Calculated properties

Q: What does r2SCAN give for ScCo2Al (Fm-3m) (remark: With all its spins parallel, the crystal lies 1.2 meV per spin above this order in r2SCAN, which is far less than in the model. So its spins don't follow the model, and none of these values can be relied on)?
A: The mean spins within spheres (Co) is 0.67 μB.

Task: estimate the r2SCAN result for InRhBa₄ (#15).
Answer: magnetisation 0.005 T and spin polarisation at Fermi level 39 %

Task: estimate the r2SCAN with HSE06 band edges result for the Te_F defect in Sr₂TeF₂ (#139).
Answer: emission width at 300 K (electron capture at charge 0) 0.48 eV

Task: estimate the r2SCAN result for Mn₃Rb₂O₄ (#15).
Answer: net moment 0.0 μB/atom